Calculated properties

According to r²SCAN+rVV10 with HSE06 band edges, the La2SiO5 (010)/TbN (100) heterointerface (remark: 4f levels left out) has a valence band offset of La2SiO5 with respect to TbN of -3.32 eV and a conduction band offset of La2SiO5 with respect to TbN of 2.19 eV.
At the r²SCAN+rVV10 with HSE06 band edges level, the Ga4GeO8 (20-1)/PbI2 (0001) [4H polytype] heterointerface shows a valence band offset of Ga4GeO8 with respect to PbI2 of -3.24 eV.
According to r²SCAN+rVV10 with HSE06 band edges, Fm-3m K2Pt(111) on I-42d CuGaS2(103), fit 2 has a valence band offset of K2Pt with respect to CuGaS2 of 0.646 eV and a conduction band offset of K2Pt with respect to CuGaS2 of 0.287 eV.
According to r²SCAN+rVV10 with HSE06 band edges, the ScAuSn (110)/La2Hf2O7 (110) heterointerface has a valence band offset of ScAuSn with respect to La2Hf2O7 of 3.88 eV and a conduction band offset of ScAuSn with respect to La2Hf2O7 of -1.87 eV.